First-principles data

Task: estimate the r2SCAN result for CaMnB₄ (space group Pbam, #55).
Answer: unit cell volume (Z = 4) 231.8 Å³